{"compound": "AgCuGa2Se4", "space_group": "I-4, tetragonal", "method": "PBEsol", "remark": "doubtful: the gap is so narrow that the bands may be crossed or inverted", "calculated bandgap [eV]": 0.12}
{"compound": "PaHCl6", "space_group": "P-1", "method": "HSE06", "calculated bandgap [eV]": 4.10}
{"compound": "Ba2O6PbSn", "space_group": "C2/m, monoclinic", "system": "uniaxial strain ∥ [100]: +1%", "method": "HSE06", "calculated bandgap [eV]": 1.34}
{"compound": "NaPtF5", "space_group": "C2/c", "method": "HSE06", "calculated bandgap [eV]": 2.48}